Computed values

Crystal & Space group & Theory & Refractive index n (HSE06) & Optical birefringence from the HSE06 hybrid functional & measured \\
\hline
ordered Mg$_{0.25}$Zn$_{0.75}$O & Cm, monoclinic & HSE06, on the structure from r²SCAN, of the electrons alone, at long wavelengths & 1.863 & 0.016 & - \\
β-MnO2 & P42/mnm & HSE06, on the structure from r²SCAN+U, of the electrons alone, at long wavelengths & 2.915 & 0.204 & refractive index = 2.4 (pyrolusite, at 589 nm) \\